{"compound": "Pd5In3-based alloy with site fractions of 6/20 Zn on the Pd sublattice and 2/12 Ga on the In sublattice", "method": "r2SCAN", "remark": "it fails the test of stability", "volume change on formation from the elements [%]": -11.2, "formation enthalpy ΔHf [eV/atom]": -0.489, "signed distance to the convex hull of competing phases (negative if stable) [eV/atom]": 0.088}
{"compound": "Pd5Al3 with Co on 2 of 20 Pd sites and Sn on 1 of 12 Al sites", "method": "r2SCAN", "volume change on formation from the elements [%]": -7.21, "formation enthalpy ΔHf [eV/atom]": -0.756, "signed distance to the convex hull of competing phases (negative if stable) [eV/atom]": 0.044}
{"compound": "PtSn2-based alloy with site fractions of 1/7 Fe on the Pt sublattice and 6/14 Al on the Sn sublattice", "method": "r2SCAN", "remark": "it fails the test of stability", "volume change on formation from the elements [%]": -0.07, "formation enthalpy ΔHf [eV/atom]": -0.6029, "signed distance to the convex hull of competing phases (negative if stable) [eV/atom]": 0.0657}
{"compound": "AuGa with 4 of 12 Ga atoms replaced by In", "method": "r2SCAN", "volume change on formation from the elements [%]": -2.99, "formation enthalpy ΔHf [eV/atom]": -0.226, "signed distance to the convex hull of competing phases (negative if stable) [eV/atom]": 0.0032}